Al2TeS2 (I41md) / r2SCAN+rVV10 and r2SCAN (remark: signs depend on the cell's orientation) / piezo coefficient d15: -4.1 pC/N / piezo coefficient d31: -2.4 pC/N / piezo coefficient d33: 3.4 pC/N
cubic Hg3 Mg1 Te4 (P$\bar{4}$3m) / r2SCAN+rVV10 and r2SCAN (remark: signs depend on the cell's orientation) / piezo coefficient d14: 5.4 pC/N
Ge7Si25 (P1) / r²SCAN (remark: signs depend on the cell's orientation) / piezo coefficient d11: 0.0 pC/N / piezo coefficient d12: 0.0 pC/N / piezo coefficient d13: 0.0 pC/N / piezo coefficient d14: 0.0 pC/N / piezo coefficient d15: 0.0 pC/N / piezo coefficient d16: 0.0 pC/N
tetragonal Ag1 Mg1 O4 V1 (I$\bar{4}$) / r²SCAN (remark: signs depend on the cell's orientation) / piezo coefficient d14: -8.9 pC/N / piezo coefficient d15: 0.8 pC/N / piezo coefficient d31: 4.5 pC/N / piezo coefficient d36: -18.0 pC/N
tetragonal Fe1 O7 Sb1 Sr3 (I4mm) / r2SCAN+U and HSE06 (remark: signs depend on the cell's orientation) / piezo coefficient d15: -10.9 pC/N / piezo coefficient d31: 2.3 pC/N / piezo coefficient d33: -12.0 pC/N
Mg7Al22O40 (Cm) / r²SCAN (remark: signs depend on the cell's orientation) / piezo coefficient d11: -0.3 pC/N / piezo coefficient d12: 0.3 pC/N / piezo coefficient d13: -0.2 pC/N / piezo coefficient d15: 0.0 pC/N / piezo coefficient d24: 0.3 pC/N / piezo coefficient d26: 0.6 pC/N
orthorhombic O7 Ti2 Zn3 (Cmc2$_{1}$) / r²SCAN (remark: signs depend on the cell's orientation) / piezo coefficient d15: 8.2 pC/N / piezo coefficient d24: 65.5 pC/N / piezo coefficient d31: -14.3 pC/N / piezo coefficient d32: 12.0 pC/N / piezo coefficient d33: 22.9 pC/N
monoclinic Ca1 Cr1 La1 O6 Sn1 (Pc) / r2SCAN+U and HSE06 (remark: signs depend on the cell's orientation) / piezo coefficient d31: 0.2 pC/N / piezo coefficient d32: -0.1 pC/N / piezo coefficient d33: 0.0 pC/N / piezo coefficient d35: 1.3 pC/N